Calculated properties

rVV10 run on Sn4Te2S3Se3 in P3m1 (remark: doubtful: the cell and its end members may not have kept one structure) finished: enthalpy of mixing ΔH_mix from the P3m1 end members Sn4S5Se3 and Sn4Te5Se3 = 24.58 meV per atom